Calculated properties

Within PBEsol, tetragonal Ge2SiC (P-4m2) (at 3 gigapascals) is found to have a density of states within about 0.2 eV of the Fermi energy of 0.065 states/eV per atom.
cubic Ru4ZrMg (F-43m) (same cell size and shape as MgZrFe4) was studied in PBEsol, where its density of states within about 0.2 eV of the Fermi energy equals 0.832 states/eV per atom.